At the r2SCAN with HSE06 band edges level, a vacancy on the phosphorus sublattice in ordered HgGeAs₀.₅P₁.₅ (C2) (Wyckoff 4c, x = 0.25, y = 0.24, z = 0.28, in the chemical potential limit that most favors the defect) (remark: further charges may be stable) shows a ΔH_f (E_F = E_VBM + E_g/2) of 1.57 eV. At the r2SCAN with HSE06 band edges level, strontium replacing silver in BiAg₃O₃ (I4₁) (8b position, fractional coordinates 0.03, 0.59, 0.12, equilibrated with the material's decomposition products) (remark: further charges may be stable) shows a ΔH_f (E_F = E_VBM + E_g/2) of 1.68 eV. According to r2SCAN+rVV10 with HSE06 band edges, Te vacancy in KNaTe (Pnma) (in the growth that favours it most) (remark: further charges may be stable) has a ΔH_f (E_F = E_VBM + E_g/2) of 0.11 eV. According to r2SCAN with HSE06 band edges, hydrogen in an interstitial position in sillenite Bi₁₂GeO₂₀ (in the growth limit that most favours this defect) has a ΔH_f (E_F = E_VBM + E_g/2) of 0.26 eV. At the r2SCAN+rVV10 with HSE06 band edges level, N on Se's site in La2CuGaSe5 (Cmc21) (site 4a at 0 0.29 0.03, in the growth that favours it most) shows a ΔH_f (E_F = E_VBM + E_g/2) of 2.32 eV. At the r2SCAN with HSE06 band edges level, F on Te's site in Ag2Ga2TeS3 (C2) (in the growth that favours it most) shows a ΔH_f (E_F = E_VBM + E_g/2) of 1.22 eV. At the r2SCAN with HSE06 band edges level, chlorine replacing oxygen in alpha-pentalithium aluminate (Wyckoff 8c, x = 0.23, y = 0.24, z = 0.75, in the chemical potential limit that most favors the defect) shows a ΔH_f (E_F = E_VBM + E_g/2) of 1.06 eV. According to r2SCAN with HSE06 band edges, interstitial S in Bi2In4S9 (P-3c1) (in the growth that favours it most) (remark: further charges may be stable) has a ΔH_f (E_F = E_VBM + E_g/2) of 0.96 eV.